crystal, symmetry, system, method, remark, net spin moment [Bohr magnetons per atom]
Cr2MoFe6Si3, "Immm, #71", -, r²SCAN, -, 0.50
Pd5Ni, P4/mmm, "(101) surface, 10.6 Å film", PBEsol, -, 0.39
FePt12In3, "P4/mmm, #123", -, r²SCAN, -, 0.33
PuH2Cl6, "C2/c, #15", -, r²SCAN+rVV10, -, 0.44
AgBi12Ga11O48, "Cmmm, #65", -, HSE06, the magnetic order is undecided, 0.03
Ba8Al3, "P-1, #2", -, r²SCAN, -, 0.09
HgIn2Se4 (mercury indium selenide), "P-42m, #111", -, r²SCAN+rVV10, -, 0.00
AgCoF3, "R-3c, #167", -, r²SCAN+U, -, 0.00
Ba3Zn4, "Cmcm, #63", -, r²SCAN, -, 0.00
Ca5Sn2As6, "P2/m, #10", -, r²SCAN, -, 0.00
galaxite (manganese aluminate), -, -, vdW-DF3-opt2, in its own antiferromagnetic order, 0.00
YFeGa5, P4/mmm, -, r²SCAN, -, 0.00
Li2PbMgO4, "Pmn21, #31", -, r²SCAN, -, 0.00
CrSn(BO3)2, P-1, -, r²SCAN+U, -, 0.00
Na3Cr3SiSe8, "R-3m, #166", -, r²SCAN, -, 0.00
YBaCuFeO5, "P4mm, #99", +2% uniaxial strain parallel to [001], HSE06, not the ground state, 0.67